| Compound | Space group | Functional | Remark | Result |
|---|---|---|---|---|
| hexagonal Sr (0001)/orthorhombic BaSiN2 (010) interface | - | r²SCAN+rVV10 | this method failed a lab check: work of separation | work of separation W_sep 0.480 J/m^2 |
| SnCaTl2Cl6 | R3 | r²SCAN+rVV10 | - | electron density-of-states effective mass 1.3 m₀; NC (300 K) 3.8e+19 cm^-3; E_CB2 − E_CB1 0.53 eV; hole eff. mass 2.3 m₀; DOS effective mass m*_DOS (holes) 2.0 m₀; effective valence band density of states (300 K) 7.2e+19 cm^-3 |
| NpTlNaCl6 | P-31c | r²SCAN+U | - | energy above the convex hull 7 meV/atom; volumetric mass density 3.82 g/cm3 |
| Al4Cu3NiY2 | P-4m2 | r²SCAN | - | shear elastic modulus 40.3 GPa; E 107 GPa; negative ratio of transverse to axial strain 0.33; volumetric mass density 5.26 g/cm3; bulk modulus (K) 104 GPa; universal anisotropy 0.29 |